First-principles data

compound, space group, system, method, result
Al2Se3, "Cc, #9", (010) surface plane, r²SCAN, surface ionization potential 5.95 eV
PtSi3P2, P1, "(20-3) surface, ending in PtSi2P over SiP, from the bulk band edges", HSE06, surface ionization potential 5.31 eV
CdLi2SiO4, "Pmn2_1, #31", "(110) surface plane, top layer Cd, then O, from the bulk band edges", HSE06, surface ionization potential 6.54 eV
ZnMoF6, -, "Nb substituting for Mo in a sheet, 1 in 4", HISS, ionization potential 6.30 eV
Cs2SnBrI3, Immm, "(100) surface, 11.5 Å film", HISS, surface ionization potential 5.13 eV
Mg3Te2Se, "Cc, #9", "(010) surface plane, top layer Mg, then Te, from the bulk band edges", HSE06, surface ionization potential 6.44 eV
CaNbP2O8, "C2/m, #12", "(11-1) surface plane, top layer half a plane of CaO2, then O, from the bulk band edges", HSE06, surface ionization potential 6.34 eV
Mo2ScTlO8, "P-3m1, #164", (0001) surface plane, r2SCAN+rVV10, surface ionization potential 7.54 eV